DFT results

Task: estimate the DFT-r2SCAN result for a (11-1)-oriented surface of monoclinic HfCa2O4 in C2/m.
Answer: VBM depth below vacuum 4.84 eV

Q: What does DFT-r2SCAN give for a (100)-oriented surface of orthorhombic Mo3Al2O12 in Pbcn?
A: The VBM depth below vacuum is 8.49 eV.

Task: estimate the DFT-HSE06 result for a (110)-oriented surface of weberite-type GaNiAg2F7 (top layer a half layer of F, then F and F, from the bulk band edges).
Answer: VBM depth below vacuum 8.07 eV

Q: What does optPBE-vdW give for a (11-20)-oriented surface of trigonal PbGaIO6 in P312 (t_film = 5.2 Å)?
A: The VBM depth below vacuum is 6.62 eV.

Q: What does DFT-r2SCAN give for a (110)-oriented surface of monoclinic W2InNaO8 in P2/c (top layer a half layer of O, then a half layer of O, WO, In, a half layer of O and 2 O, from the bulk band edges)?
A: The VBM depth below vacuum is 8.19 eV.

Q: What does DFT-r2SCAN give for the (101) surface of CaCuF4 in I4/mcm (ending in F over Cu, from the bulk band edges)?
A: The VBM depth below vacuum is 7.48 eV.

Q: What does DFT-HSE06 give for the (100) surface of HgZnS2 in Pmc21 (ending in ZnS over HgS, from the bulk band edges)?
A: The VBM depth below vacuum is 6.37 eV.

Q: What does r2SCAN+U give for the (001) surface of Ni2Ge3O8 in C2/m (ending in half a plane of Ge over O, from the bulk band edges)?
A: The VBM depth below vacuum is 6.81 eV.

Task: estimate the r2SCAN+rVV10 result for the (001) surface of Rb2PdSe2 in Immm (ending in Rb over PdSe2, from the bulk band edges).
Answer: VBM depth below vacuum 2.33 eV

Task: estimate the r2SCAN+rVV10 result for a (011)-oriented surface of orthorhombic In2CaSe4 in Cccm.
Answer: VBM depth below vacuum 6.37 eV

Q: What does DFT-r2SCAN give for a (21-34)-oriented surface of rhombohedral MoY6O12 in R-3 (top layer MoY6O12, then MoY6O12, from the bulk band edges)?
A: The VBM depth below vacuum is 5.65 eV.

Task: estimate the DFT-HSE06 result for a (100)-oriented surface of monoclinic Sr2Mn3H2P4O16 in P2_1/c (top layer O, then Sr, from the bulk band edges).
Answer: VBM depth below vacuum 6.24 eV

Task: estimate the DFT-r2SCAN result for a (100)-oriented surface of orthorhombic ZnSO4 in Pnma (top layer O, then S and 3 O, from the bulk band edges).
Answer: VBM depth below vacuum 9.97 eV

Q: What does r2SCAN+rVV10 give for a (0001)-oriented surface of hexagonal BP in P6_3/mmc?
A: The VBM depth below vacuum is 5.34 eV.

Q: What does DFT-r2SCAN give for the (101) surface of BaPr2ZnO5 in I4/mcm (ending in half a plane of O over Pr, from the bulk band edges) (remark: 4f levels left out)?
A: The VBM depth below vacuum is 5.34 eV.

Task: estimate the DFT-HSE06 result for the (100) surface of CaMnOS in Cmc21 (3.7 Å film) (remark: not the ground state; doubtful: the cells may differ in a second way, such as a distortion that only some of them made, so their differences needn't come from the stated change).
Answer: VBM depth below vacuum 4.76 eV

Task: estimate the r2SCAN+rVV10 result for a (11-1)-oriented surface of triclinic C12H8Hg2I4N6 in P-1 (top layer I (out of HgNI), then Hg (out of HgNI), I, H (out of CH3), CH2 (out of CH3) and 2 C, from the bulk band edges).
Answer: VBM depth below vacuum 6.04 eV

Task: estimate the DFT-r2SCAN result for the (110) surface of Pb3SnSe3Te in P4mm (6.3 Å film).
Answer: VBM depth below vacuum 4.03 eV

Task: estimate the DFT-r2SCAN result for a (110)-oriented surface of monoclinic In2MgF4 in C2/c (top layer In, then F, from the bulk band edges).
Answer: VBM depth below vacuum 4.21 eV

Q: What does r2SCAN+rVV10 give for a (100)-oriented surface of orthorhombic TaAg3Te2Se2 in Cmm2 (top layer Te, then a half layer of Ag and AgTaSe2, from the bulk band edges)?
A: The VBM depth below vacuum is 5.70 eV.

Q: What does DFT-HSE06 give for a (11-20)-oriented surface of hexagonal CuSrAs in P-6m2 (t_film = 8.3 Å) (remark: doubtful: this k-mesh is coarse for a metal)?
A: The VBM depth below vacuum is 3.57 eV.

Task: estimate the DFT-HSE06 result for a sheet of In2Sb2STe5 (cell parameters taken from Bi2Sb2STe5).
Answer: VBM depth below vacuum 5.20 eV

Task: estimate the DFT-HSE06 result for a sheet of GeBiSbTe4 (in-plane ε_xx = ε_yy = +2.4%) (remark: doubtful).
Answer: VBM depth below vacuum 5.64 eV

Task: estimate the DFT-HSE06 result for a (001)-oriented surface of tetragonal Sn2RbBr5 in I4/mcm (top layer a half layer of Sn2Br, then 2 Br, from the bulk band edges).
Answer: VBM depth below vacuum 6.34 eV

Q: What does DFT-HSE06 give for the (10-1) surface of Ba2SiTe2Se2 in P21/m (ending in Ba over Te, from the bulk band edges)?
A: The VBM depth below vacuum is 4.47 eV.

Q: What does DFT-HSE06 give for a (010)-oriented surface of orthorhombic InScS3 in Cmc2_1 (top layer S, then InS, from the bulk band edges)?
A: The VBM depth below vacuum is 6.86 eV.

Task: estimate the DFT-HSE06 result for a (100)-oriented surface of triclinic C2H4CuN8O2 in P-1 (top layer H, then 2 N, from the bulk band edges).
Answer: VBM depth below vacuum 8.36 eV

Q: What does DFT-r2SCAN give for the (010) surface of Sr4PtZr3O12 in P-1 (ending in O over O and SrO, from the bulk band edges)?
A: The VBM depth below vacuum is 5.70 eV.

Q: What does DFT-HSE06 give for the (010) surface of HgGeSe in Pmn21 (ending in Ge over Se, from the bulk band edges)?
A: The VBM depth below vacuum is 4.88 eV.

Q: What does DFT-r2SCAN give for a (001)-oriented surface of monoclinic FeBa2O4 in P2_1/c?
A: The VBM depth below vacuum is 3.15 eV.

Q: What does DFT-r2SCAN give for the (01-12) surface of B6As in R-3m (ending in 3 B over As, from the bulk band edges)?
A: The VBM depth below vacuum is 6.23 eV.

Q: What does DFT-HSE06 give for a (110)-oriented surface of orthorhombic GaLa3O6 in Cmc2_1 (top layer O, then La, O and Ga, from the bulk band edges)?
A: The VBM depth below vacuum is 5.71 eV.